Simulation summary

[DFT-r2SCAN] YRhCuAu (Pmmm): interband ε2 (3 eV) = 18, interband ε2 (5 eV) = 5.1
[DFT-r2SCAN] BaHfGe2O7 (C2), evaluated at temperature T = 300 K: median speed (heat carriers along the best direction) = 2.3 km/s, median lifetime (heat carriers along the best direction) = 6.9 ps